First-principles data

At the r2SCAN level, tetragonal PtLa2SrO5 (P4/mbm, No. 127) shows a distance to the next valence band of 0.00 eV.
According to r²SCAN+rVV10, trigonal Sr2RaAs2 (P-3m1, No. 164) has a distance to the next valence band of 0.05 eV.
According to r²SCAN+rVV10, rhombohedral Cs2HBr (R3m, No. 160) has a distance to the next valence band of 1.40 eV.
According to r²SCAN+rVV10, Al2SnBr8 (C2/m) has a distance to the next valence band of 0.54 eV.
At the r²SCAN+rVV10 level, monoclinic YLa2Rb3S6 (C2/m, No. 12) shows a distance to the next valence band of 0.00 eV.
At the r²SCAN+rVV10 level, monoclinic SnSb3As (Cc, No. 9) shows a distance to the next valence band of 0.13 eV.
At the r²SCAN+rVV10 level, monoclinic K2Ge3Cl8 (C2/m, No. 12) shows a distance to the next valence band of 0.00 eV.
According to r²SCAN+rVV10, monoclinic CdKGeBr5 (C2/c, No. 15) has a distance to the next valence band of 0.54 eV.
According to r2SCAN, hexagonal LaPoF (P63/mmc, No. 194) has a distance to the next valence band of 0.00 eV.
According to r2SCAN, monoclinic HgCsAsO4 (P21/m, No. 11) has a distance to the next valence band of 0.14 eV.
According to r²SCAN+rVV10, C12H12N2O2S2 (P21/c) has a distance to the next valence band of 0.00 eV.
According to r2SCAN, rhombohedral KBH4 (R-3m, No. 166) has a distance to the next valence band of 0.00 eV.
According to r2SCAN, rhombohedral ZnSrLi2F6 (R3, No. 146) has a distance to the next valence band of 0.00 eV.
According to r2SCAN, Na2LiAsS4 (I-42m) has a distance to the next valence band of 0.00 eV.
According to r²SCAN+rVV10, C7H16N6O3 (P-1) has a distance to the next valence band of 0.03 eV.
According to r²SCAN+rVV10, monoclinic DyTb2Cs3Te6 (C2/m, No. 12) has a distance to the next valence band of 0.00 eV.
According to r²SCAN+rVV10, orthorhombic CuLaSrTe3 (Pnma, No. 62) has a distance to the next valence band of 0.00 eV.
At the r²SCAN+rVV10 level, orthorhombic ordered Cs0.5Li0.5AcS2 (Cmcm, No. 63) shows a distance to the next valence band of 0.00 eV.
According to r2SCAN, cubic ordered Ba0.5Sr0.5Hf0.5Zr0.5O3 (F-43m, No. 216) has a distance to the next valence band of 0.00 eV.
According to r²SCAN+rVV10, Cs2Ag2ZrTe4 (C222) has a distance to the next valence band of 0.48 eV.
At the r²SCAN+rVV10 level, tetragonal HgGe2S4 (I4/m, No. 87) shows a distance to the next valence band of 0.77 eV.
At the r2SCAN level, monoclinic Ag6ClF5 (C2/m, No. 12) shows a distance to the next valence band of 0.03 eV.
According to r²SCAN+rVV10, triclinic C17H12FN3OS2 (P-1, No. 2) has a distance to the next valence band of 0.01 eV.
According to r2SCAN, monoclinic NaZn3H2As3O12 (C2/c, No. 15) has a distance to the next valence band of 0.00 eV.